Simulation summary

When Th2CoAu (#11) is calculated with DFT-r2SCAN, the reflectivity for light of wavelength 450 nm is 60 %, the reflectivity for light of wavelength 550 nm is 60 %, the reflectivity for light of wavelength 633 nm is 61 % and the reflectivity for light of wavelength 650 nm is 61 %.

We ran DFT-r2SCAN on Ca2RuIrGe2 (#72) and found that its reflectivity for light of wavelength 450 nm is 37 %, its reflectivity for light of wavelength 550 nm is 45 %, its reflectivity for light of wavelength 633 nm is 51 % and its reflectivity for light of wavelength 650 nm is 51 %.